Within DFT (r2SCAN), YAsO (P4/nmm) is found to have a unit-cell volume of 110.1 Å³, a number of atoms in the cell of 6 and a volume per atom of 18.35 Å³.
Within MACE-MPA-0 (machine-learned potential), RuNiPt6 (I4/mmm) is found to have a unit-cell volume (Z = 2) of 238.9 Å³.